First-principles data

[r2SCAN meta-GGA] Zr2Nb2Rh in I4/mmm: absorption of a small sphere in water (400 to 700 nm) = 13 μm²/μm³, absorption of a small sphere in water (700 to 1350 nm) = 3.6 μm²/μm³
[r2SCAN meta-GGA] O3-NaTiS₂ in R3̄m: absorption of a small sphere in water (400 to 700 nm) = 3.9 μm²/μm³, absorption of a small sphere in water (700 to 1350 nm) = 12 μm²/μm³
[r2SCAN meta-GGA] monoclinic La₃AuC in P2₁/m: absorption of a small sphere in water (400 to 700 nm) = 21 μm²/μm³, absorption of a small sphere in water (700 to 1350 nm) = 7.6 μm²/μm³
[r2SCAN meta-GGA] orthorhombic Hf₃TiIn in Cmcm: absorption of a small sphere in water (400 to 700 nm) = 16 μm²/μm³, absorption of a small sphere in water (700 to 1350 nm) = 4.3 μm²/μm³
[r²SCAN+rVV10] La3Sb2As in Immm: absorption of a small sphere in water (400 to 700 nm) = 11 μm²/μm³, absorption of a small sphere in water (700 to 1350 nm) = 4.8 μm²/μm³
[r2SCAN meta-GGA] monoclinic Cu₃SnSe₃S in Cm: absorption of a small sphere in water (400 to 700 nm) = 12 μm²/μm³, absorption of a small sphere in water (700 to 1350 nm) = 13 μm²/μm³
[r2SCAN meta-GGA] cubic Rb₄PbPa₃O₁₂ in Im3̄m: absorption of a small sphere in water (400 to 700 nm) = 2.6 μm²/μm³, absorption of a small sphere in water (700 to 1350 nm) = 4.5 μm²/μm³
[r2SCAN meta-GGA] PtCu15Zn4 in P4/mmm: absorption of a small sphere in water (400 to 700 nm) = 26 μm²/μm³, absorption of a small sphere in water (700 to 1350 nm) = 1.5 μm²/μm³
[r²SCAN+rVV10] BaCuSnAs2 in C2/m: absorption of a small sphere in water (400 to 700 nm) = 10 μm²/μm³, absorption of a small sphere in water (700 to 1350 nm) = 6.5 μm²/μm³
[r2SCAN meta-GGA] tetragonal LaCu₂Sn₂ in P4/nmm: absorption of a small sphere in water (400 to 700 nm) = 16 μm²/μm³, absorption of a small sphere in water (700 to 1350 nm) = 7.0 μm²/μm³
[r2SCAN meta-GGA] rhombohedral BaPtAg₂ in R3m: absorption of a small sphere in water (400 to 700 nm) = 21 μm²/μm³, absorption of a small sphere in water (700 to 1350 nm) = 8.0 μm²/μm³
[r2SCAN meta-GGA] C15 CaIr2 in Fd-3m: absorption of a small sphere in water (400 to 700 nm) = 9.3 μm²/μm³, absorption of a small sphere in water (700 to 1350 nm) = 2.4 μm²/μm³
[r2SCAN meta-GGA] Sr2Pd4Al3 in Cmce: absorption of a small sphere in water (400 to 700 nm) = 26 μm²/μm³, absorption of a small sphere in water (700 to 1350 nm) = 5.5 μm²/μm³
[r2SCAN meta-GGA] ZrNb2Ru3 in Cmmm: absorption of a small sphere in water (400 to 700 nm) = 8.0 μm²/μm³, absorption of a small sphere in water (700 to 1350 nm) = 5.1 μm²/μm³
[r2SCAN meta-GGA] orthorhombic MgZrPt in Pnma: absorption of a small sphere in water (400 to 700 nm) = 18 μm²/μm³, absorption of a small sphere in water (700 to 1350 nm) = 6.9 μm²/μm³
[r2SCAN meta-GGA] rhombohedral Sc₈CO₃S₃ in R3̄m: absorption of a small sphere in water (400 to 700 nm) = 34 μm²/μm³, absorption of a small sphere in water (700 to 1350 nm) = 7.5 μm²/μm³
[r²SCAN+rVV10] Ba2Pd3AgSb4 in P-4m2: absorption of a small sphere in water (400 to 700 nm) = 24 μm²/μm³, absorption of a small sphere in water (700 to 1350 nm) = 8.4 μm²/μm³
[r2SCAN meta-GGA] rhombohedral Ca₃AgAl₈ in R3m: absorption of a small sphere in water (400 to 700 nm) = 15 μm²/μm³, absorption of a small sphere in water (700 to 1350 nm) = 4.2 μm²/μm³
[r2SCAN meta-GGA] orthorhombic Zn₄GaAl in Pmmm: absorption of a small sphere in water (400 to 700 nm) = 5.5 μm²/μm³, absorption of a small sphere in water (700 to 1350 nm) = 0.59 μm²/μm³
[r2SCAN meta-GGA] tetragonal Sm₂BiO₂ in I4/mmm: absorption of a small sphere in water (400 to 700 nm) = 23 μm²/μm³, absorption of a small sphere in water (700 to 1350 nm) = 6.7 μm²/μm³
[r2SCAN meta-GGA] orthorhombic Ag₂Au₂Zn in Cmc2₁: absorption of a small sphere in water (400 to 700 nm) = 25 μm²/μm³, absorption of a small sphere in water (700 to 1350 nm) = 2.0 μm²/μm³
[r2SCAN meta-GGA] orthorhombic HfZrPd₂ in Pmc2₁: absorption of a small sphere in water (400 to 700 nm) = 18 μm²/μm³, absorption of a small sphere in water (700 to 1350 nm) = 5.4 μm²/μm³
[r2SCAN meta-GGA] orthorhombic Zr₆Co₂Ir in Immm: absorption of a small sphere in water (400 to 700 nm) = 12 μm²/μm³, absorption of a small sphere in water (700 to 1350 nm) = 3.9 μm²/μm³
[r2SCAN meta-GGA] Sc2PdGa2 in P4/mbm: absorption of a small sphere in water (400 to 700 nm) = 18 μm²/μm³, absorption of a small sphere in water (700 to 1350 nm) = 7.0 μm²/μm³
[r2SCAN meta-GGA] orthorhombic V₂IrB₂ in Pnnm: absorption of a small sphere in water (400 to 700 nm) = 12 μm²/μm³, absorption of a small sphere in water (700 to 1350 nm) = 3.8 μm²/μm³
[r2SCAN meta-GGA] tetragonal Y₃MgRu₂ in P4/mmm: absorption of a small sphere in water (400 to 700 nm) = 20 μm²/μm³, absorption of a small sphere in water (700 to 1350 nm) = 6.9 μm²/μm³
[r2SCAN meta-GGA] rhombohedral Pd₃Tl₂Se₂ in R3̄m: absorption of a small sphere in water (400 to 700 nm) = 17 μm²/μm³, absorption of a small sphere in water (700 to 1350 nm) = 8.1 μm²/μm³
[r2SCAN meta-GGA] tetragonal CaZrPd₂ in P4/mmm: absorption of a small sphere in water (400 to 700 nm) = 28 μm²/μm³, absorption of a small sphere in water (700 to 1350 nm) = 5.4 μm²/μm³
[r2SCAN meta-GGA] La2Cu3Ga4Al in P-4m2: absorption of a small sphere in water (400 to 700 nm) = 17 μm²/μm³, absorption of a small sphere in water (700 to 1350 nm) = 6.6 μm²/μm³
[r2SCAN meta-GGA] VFeZn in I4mm: absorption of a small sphere in water (400 to 700 nm) = 12 μm²/μm³, absorption of a small sphere in water (700 to 1350 nm) = 3.7 μm²/μm³
[r2SCAN meta-GGA] orthorhombic BaNi₂Si in Pmmn: absorption of a small sphere in water (400 to 700 nm) = 22 μm²/μm³, absorption of a small sphere in water (700 to 1350 nm) = 5.0 μm²/μm³
[r2SCAN meta-GGA] rhombohedral Sc₈AsP₃Te₃ in R3̄m: absorption of a small sphere in water (400 to 700 nm) = 12 μm²/μm³, absorption of a small sphere in water (700 to 1350 nm) = 11 μm²/μm³